Cu2MgSnTe4 (space group I-42m) (at 300 K) was studied in r2SCAN+rVV10, where its median mean free path of heat carriers equals 100 nm, its median group velocity vg of the heat carriers equals 1.8 km s⁻¹ and its median lifetime of heat-carrying phonons equals 56 ps.
Ti3V3Pt2 (space group R32) was studied in r2SCAN, where its worst-axis resistivity scaling figure of merit ρ0 × λ equals 23.5 ×10⁻¹⁶ Ω m².
Within HSE06+BSE, the (110) AuC2K surface (space group P4/mmm) (film thickness 6.0 Å) is found to have a binding energy of the lowest zero-momentum exciton of 1.695 eV and an energy of the first bright exciton of 2.218 eV.
AgIn4Pt2 (space group R-3m) was studied in optB88-vdW (remark: doubtful: it includes the strain energy of another functional's geometry), where its E_f equals -0.3 eV per atom.
Within r2SCAN+rVV10, AuBr (space group P42/ncm) is found to have an electron mass m* in the basal (ab) plane of 0.67 mₑ and an effective electron mass in the c direction of 0.65 mₑ.
AuCoCs2I6 (space group Fmmm) was studied in r2SCAN+U+rVV10, where its energy above the ground-state hull equals 74 meV per atom, its D_calc equals 5.44 g/cm3 and its formation energy per atom including spin-orbit coupling equals -0.779 eV per atom.
CIrRh2Y (space group P4/mmm) was studied in r2SCAN, where its N_4d(EF) of Y in states/(eV·Y atom) equals 0.013, its N_4d(EF) of Rh in states/(eV·Rh atom) equals 0.21, its N_5d(EF) of Ir in states/(eV·Ir atom) equals 0.12 and its N_2p(EF) of C in states/(eV·C atom) equals 0.15.
Ba2F2O9Ti4 (space group C2/m) was studied in r2SCAN, where its conduction-band effective mass along b equals 1.2 mₑ, its effective electron mass at 19° to the a* axis equals 9.5 mₑ and its electron effective mass in a direction tilted 19 degrees from the c axis equals 37 mₑ.
Ir3RuSe8 (space group R-3) was studied in PBEsol, where its E_f equals -0.3 eV per atom.
Within r2SCAN, AlAu2Pd (space group Fmmm) is found to have an unscreened intraband plasma energy of 5.62 eV, a lowest bare plasma energy over all polarisations of 4.99 eV, a −Re(ε)/Im(ε) at a wavelength of 633 nm of 0.60, a solar absorptivity of the opaque material of 34 %, a daylight transmission at 10 nm thickness of 29 % and a spectral width of the indefinite-permittivity range of 0.00 eV.
Conduction electrons in ordered Ba1.5Ca0.5GeO3 (space group P-3m1) was studied in HSE06 + SOC, where its thermoelectric power (TEP) at 600 K with doping of 1e+18 per cubic centimetre equals -707 uV/K, its thermoelectric power (TEP) at 600 K with doping of 1e+19 per cubic centimetre equals -509 uV/K, its thermoelectric power (TEP) at 600 K with doping of 1e+20 per cubic centimetre equals -314 uV/K and its thermoelectric power (TEP) at 600 K with doping of 1e+21 per cubic centimetre equals -138 uV/K.
Within r2SCAN, MnRuRh2Ga2 (space group Cm) is found to have an E_f of -0.6 eV per atom.